Simulation summary

Compound; Symmetry; Case; Functional; Remark; Result
trigonal Li2ZrF6; -; -; HSE06+D3; -; highest zone-centre mode frequency (LO/TO splitting included) 645 cm^-1
Ir4Zn3Ga; I4/mmm; -; r2SCAN meta-GGA; -; DOS(EF) (with SOC) 0.44 per eV per atom
Hg0.75Mn0.25Se; #216; random-alloy phase; r²SCAN+rVV10; -; "mixing energy 8.1 meV/atom; regular-solution interaction parameter 0.086 eV per shared site; net magnetic spin moment μ_spin 0.00 μB per atom; crystallographic density Dx 7.25 g/cc; excess volume relative to Vegard's law 0.0 %"
BaBeUS4; #11; -; r2SCAN meta-GGA; -; "effective electron mass in the b direction 2.5 m_0; CB effective mass me* at 19° from the a* direction 13 m_0; effective mass mn* for electrons 19° away from the c axis 49 m_0"
Pd5ZnS; #123; -; r2SCAN meta-GGA; -; "plasma frequency along the a axis 2.7 eV; Drude plasma energy ħω_p in the c direction 3.2 eV"
ScRuNiIn; F-43m; -; GAM; -; "second-order elastic constant C44 88.18 GPa; νH 0.262; longitudinal wave velocity of the polycrystalline aggregate 5.177 km/s; polycrystalline transverse sound velocity 2.938 km/s; Debye temperature (elastic) 382.2 K"
chalcopyrite CdSiP2; -; silicon-on-phosphorus antisite, optimal growth conditions for forming the defect; r²SCAN with HSE06 band edges; -; "formation energy in the +3 charge state with the Fermi level at the valence band maximum 1.93 eV; formation energy in the +2 charge state with the Fermi level at the valence band maximum 1.42 eV; formation energy in the +1 charge state with the Fermi level at the valence band maximum 1.12 eV; formation energy in the 0 charge state with the Fermi level at the valence band maximum 1.32 eV; formation energy in the -1 charge state with the Fermi level at the valence band maximum 2.14 eV"
CaLaZn; #107; -; r2SCAN meta-GGA; -; heat of formation -0.19 eV atom⁻¹
BiCoO3; #62; -; r²SCAN+U; -; "average QTAIM atomic volume of Bi 16.3 Å3; average QTAIM atomic volume of Co 7.6 Å3; average QTAIM atomic volume of O 11.7 Å3"
FrCuNpSe3; #63; -; HSE06 hybrid DFT; -; calculated direct gap Eg^dir 2.01 eV
YIr2GaB; Cmcm; -; r2SCAN meta-GGA; -; average interband ε₂ between 800 and 2500 nm 27
BaSnF6; R-3m; -; HSE06 hybrid DFT; -; calculated direct gap Eg^dir 7.61 eV
K2HgHCl5; #36; -; r²SCAN+rVV10; -; calculated spin-orbit-corrected direct band-gap energy 3.28 eV
KCu2AsBr6; #148; -; r²SCAN+rVV10; -; "electron effective mass in the ab plane 0.65 m_0; effective mass of electrons along the crystallographic c axis 18 m_0"
Ca4MgSe5; R-3m; at 600 K; r²SCAN+rVV10; -; "cutoff frequency for 50% of the phonon heat transport 84 cm^-1; cutoff frequency for 90% of the phonon heat transport 140 cm^-1"
Au2Al; #62; -; r2SCAN meta-GGA; -; near-Fermi-level density of states (DOS, window half-width ≈ 0.4 eV) 0.210 states/eV per atom
Y4RhIn3; #123; -; r2SCAN meta-GGA; -; K0 70 GPa
Ba2Pt4InSn3; #115; -; r2SCAN meta-GGA; -; "hyperbolic spectral bandwidth Δ(ħω) 0.00 eV; average interband ε₂ between 800 and 2500 nm 36"
Zn2Sc2S5; #166; -; r²SCAN+rVV10; -; cell volume per atom 21.4 Å3/atom
hexagonal ZnTiO3; -; chlorine replacing oxygen; HSE06 hybrid DFT; further charges may be stable; "ZPL energy for hole capture by the 0 charge state 3.93 eV; structural relaxation energy after a defect of charge 0 captures a hole 1.03 eV; mean phonon energy ħω for hole capture at q = 0 69 meV; lower bound on the HR factor for hole capture at charge 0 15.0; classical barrier for nonradiative hole capture in charge state 0 2.02 eV; emission peak energy for radiative hole capture in charge state 0 2.89 eV"
Sc2VTe4; #8; -; r²SCAN+rVV10; -; effective mass of electrons 0.82 m_0
CsAsCl4; #4; -; diffusion Monte Carlo on cohesion (with LDA's fixed nodes, against r²SCAN); -; DMC correction to E_coh 0.01 eV atom⁻¹
Y12Zn6Sn; #204; -; r2SCAN meta-GGA; -; "interband contribution to ε2 at 3 eV 7.5; interband contribution to ε2 at 5 eV 4.8"
CaRh2Si2; I4/mmm; -; r2SCAN meta-GGA; -; "intraband plasma frequency 4.64 eV; rms band velocity at the Fermi level 7.01 ×10⁵ m/s; interconnect figure of merit ρλ 16.4 ×10⁻¹⁶ Ω m²; minimum plasma energy ħω_p 4.18 eV; maximum Drude plasma frequency 5.45 eV; electrical resistivity times electron mean free path (ρ·λ) for transport along the best axis 13.2 ×10⁻¹⁶ Ω m²"